Y3Hg2Ga (space group P4/mmm, no. 123) | DFT-r2SCAN | cell volume V: 147.3 Å³ | number of atoms in the cell: 6
MgBeMn2Te4 (space group R3m, no. 160) | HSE12s (remark: not the ground state) | cell volume V (hexagonal axes): 735.6 Å³ | number of formula units Z: 3 | volume per atom: 30.65 Å³
Be15CdGe16P32 (space group P-4, no. 81) | DFT-HSE06 | cell volume V: 1132 Å³ | number of formula units Z: 1
Tl2TeCl4Br2 (space group I4/mmm, no. 139) | DFT (LDA) | cell volume V: 484.9 Å³ | number of formula units Z: 2 | volume per atom: 26.94 Å³
Ti4MnRh3 (space group P4/mmm, no. 123) | r2SCAN+rVV10 | cell volume V (8 atoms): 113.0 Å³ | volume per atom: 14.13 Å³
LiAs (space group P4/mmm) | DFT (LDA) | cell volume V (Z = 1): 30.70 Å³
C54 TiSi2 (space group Fddd) | SevenNet-l3i5 (machine-learned potential) | cell volume V (Z = 8): 340.1 Å³
HfNb2NiSi4 (space group Pm, no. 6) | DFT-r2SCAN | cell volume V (8 atoms): 120.5 Å³ | volume per atom: 15.06 Å³
W2C (space group Pnnm) | DFT-r2SCAN | cell volume V: 74.58 Å³ | number of atoms in the cell: 6 | volume per atom: 12.43 Å³
Ba2ThC6 (space group C2/m, no. 12) | r2SCAN+rVV10 | cell volume V (18 atoms): 348.8 Å³
Bi2SnSe4 (space group R-3m, no. 166) | HSE06+D3 | cell volume V (hexagonal axes): 566.6 Å³ | number of formula units Z: 3 | volume per atom: 26.98 Å³
Zn2SiGeP4 (space group Pc, no. 7) | DFT-PBEsol | cell volume V: 307.5 Å³ | number of formula units Z: 2
LaTaC2 (space group C2/m) | DFT-r2SCAN | cell volume V (Z = 4): 250.1 Å³
SrAcGaTiO6 (space group P2_1/m, no. 11) | PBE0 | cell volume V (20 atoms): 240.8 Å³
4H-SnS2 (space group P63mc) | r2SCAN+rVV10 | cell volume V: 138.5 Å³ | number of formula units Z: 2
ZrTiS4 (space group P-3m1, no. 164) | PBE+D3(BJ) | cell volume V (6 atoms): 119.8 Å³
LaCu3Pt2 (space group P6/mmm, no. 191) | DFT-PBEsol | cell volume V: 98.58 Å³ | number of atoms in the cell: 6
Zr3Br2Cl4 (space group P3m1, no. 156) | BEEF-vdW | cell volume V: 221.7 Å³ | number of atoms in the cell: 9
CuZnCl3 (space group Cmc2_1, no. 36) | rVV10 | cell volume V (20 atoms): 444.4 Å³
Ir2Pt (space group P-3m1, no. 164) | DFT-PBEsol | cell volume V (3 atoms): 43.18 Å³ | volume per atom: 14.39 Å³
Mn2FeTaO6 (space group R3, no. 146) | DFT-HSE06 | cell volume V (hexagonal axes, Z = 3): 338.4 Å³
cubic perovskite BaTiO3 | vdW-DF3-opt2 | cell volume V: 63.50 Å³ | number of atoms in the cell: 5
ZrMoAl6 (space group P4/mmm, no. 123) | DFT-PBEsol | cell volume V (8 atoms): 127.3 Å³ | volume per atom: 15.91 Å³
Cu5GaO3S (space group P-3m1, no. 164) | r2SCAN+rVV10 | cell volume V (Z = 4): 537.6 Å³